DFT (r2SCAN) predicts that TaCo4Cu in F-43m has a unit cell volume of 289.4 Å³, a number of atoms in the cell of 24 and a volume per atom of 12.06 Å³.
hybrid DFT (HSE06) predicts that Mg2PbO4 in Fd-3m has a cell volume V (56 atoms) of 662.9 Å³.
r2SCAN+rVV10 gives SnMoO4 in P213 a volume of the conventional unit cell of 373.2 Å³, a number of formula units Z of 4 and a volume per atom of 15.55 Å³.
Stillinger-Weber (force field) predicts that Zn4SeTe3 in Pm has a unit-cell volume of 215.2 Å³ and a number of formula units Z of 1.
PET-OMat-S (machine-learned potential) predicts that LiF in Fm-3m has a cell volume V (Z = 4) of 66.95 Å³.
PET-OMAD-S (machine-learned potential) predicts that half-Heusler LiMgBi has a cell volume (12 atoms) of 307.5 Å³.
optB88-vdW gives Ca3Cd2Se4Te in Cm a conventional cell volume of 534.7 Å³ and a number of formula units Z of 2.
r2SCAN+rVV10 predicts that In3PS2 in P3m1 has a unit cell volume of 157.0 Å³ and a number of atoms in the cell of 6.
SCAN gives antifluorite Mg2Sn in Fm-3m a unit cell volume (Z = 4) of 308.8 Å³ and a volume per atom of 25.74 Å³.
DFT (PBEsol) gives Nb3Ga4 in Immm a conventional cell volume (14 atoms) of 224.9 Å³.
PET-OMat-S (machine-learned potential) gives Na3BS3 in C2/c a unit cell volume of 594.2 Å³ and a number of formula units Z of 4.
SevenNet-0 (machine-learned potential) gives RhAuIn4 in P4/mmm a unit-cell volume of 140.3 Å³, a number of formula units Z of 1 and a volume per atom of 23.38 Å³.